trigonal BiBaTeO6 in P312 by DFT-r2SCAN => unit cell volume 154.3 Å³, number of formula units Z 1